Simulation summary

| Formula | Symmetry | Case | Theory | Result | measured |
|---|---|---|---|---|---|
| Al3BP2As2 | Pmm2, No. 25 | - | r²SCAN | min. optical phonon freq. at Γ (imag. as negative) 86.04 cm^-1; coefficient of linear expansion at 300 K averaged over the three principal axes 4.284 ppm/°C; overall Grueneisen parameter (T = 300 K) 0.676; heat capacity C_p at 300 K 164.40 J/(mol K); S(298.15 K) 171.84 J/(mol K) | - |
| PtVTi2N | Cmmm, No. 65 | - | PBEsol+DMFT | linear specific heat coefficient γ 11.110 mJ/(mol K²) | - |
| PrPt2 | Fd-3m | - | a learned potential, harmonic, on a structure that the potential relaxed and DFT didn't | ω_upper/ω_lower of the lowest phonon gap (MLIP, 1 if none) 1; zero-point vibrational energy (ZPVE) from a machine-learning interatomic potential 20.7 meV per atom; vibrational entropy at 298 K by a learned potential 128.7 J/(mol K) | - |
| Ni9Ti2As | P4/mmm, No. 123 | - | r²SCAN | distance to the convex hull 26 meV per atom; cohesive energy E_c 4.86 eV atom⁻¹; density of states at the Fermi level 0.35 per eV per atom; Sommerfeld constant without mass enhancement 10.1 mJ/(mol K²); density 8.54 g cm⁻³ | - |
| Mo4HfSc | F-43m, No. 216 | - | PBEsol+DMFT | linear specific heat coefficient γ 11.928 mJ/(mol K²) | - |
| Ga2Zn3Ni4 | C2/m, No. 12 | - | r²SCAN | distance to the convex hull 44 meV per atom; cohesive energy E_c 3.47 eV atom⁻¹; density of states at the Fermi level 0.35 per eV per atom; Sommerfeld constant without mass enhancement 7.47 mJ/(mol K²); density 8.77 g cm⁻³ | - |
| TiAl5 | C2/m | (010) surface, 8.5 Å film | PBEsol+DMFT | linear specific heat coefficient γ 6.948 mJ/(mol K²) | - |
| MgCu2SiTe3S | Cm, No. 8 | - | r2SCAN+rVV10 | C_V at 50 K 68.8 J/(mol K); C_V at 100 K 124.8 J/(mol K); C_V at 200 K 170.4 J/(mol K); C_V at 298 K 184.8 J/(mol K); C_V at 600 K 195.2 J/(mol K); C_V at 1000 K 198.4 J/(mol K) | - |
| Ni | Fm-3m | +0.75% uniaxial strain along [111] | PBEsol+DMFT | linear specific heat coefficient γ 23.04 mJ/(mol K²) | unstrained Ni (Fm-3m): Sommerfeld coefficient = 7.02 mJ/(mol K²) (low temperature, low-temperature heat capacity) |
| Al3Au4CuSr2 | P-4m2, No. 115 | - | r²SCAN | distance to the convex hull 63 meV per atom; cohesive energy E_c 3.80 eV atom⁻¹; density of states at the Fermi level 0.47 per eV per atom; Sommerfeld constant without mass enhancement 11.2 mJ/(mol K²); density 8.74 g cm⁻³; SOC-corrected formation energy -0.623 eV atom⁻¹ | - |
| Pd5Y4Sr | P4/mmm, No. 123 | - | r²SCAN | distance to the convex hull 26 meV per atom; cohesive energy E_c 4.71 eV atom⁻¹; density of states at the Fermi level 0.57 per eV per atom; Sommerfeld constant without mass enhancement 13.3 mJ/(mol K²); density 7.28 g cm⁻³ | - |
| Au2ScAcGe2 | P-3m1, No. 164 | - | r²SCAN | distance to the convex hull 22 meV per atom; cohesive energy E_c 4.54 eV atom⁻¹; density of states at the Fermi level 0.25 per eV per atom; Sommerfeld constant without mass enhancement 3.60 mJ/(mol K²); density 10.18 g cm⁻³; SOC-corrected formation energy -0.865 eV atom⁻¹ | - |